Calculated properties

r²SCAN+rVV10 gives Hf20.7La7.3Si3.5Zr3.1O65.5 glass (remark: a learned potential made the glass) a gravimetric density of 7.626 g/cm^3, an E-modulus of 123.569 GPa, a ⟨CN_cation⟩ of 6.272, an average bond distance of 2.174 Å and a per-atom formation energy of -3.670 eV atom⁻¹.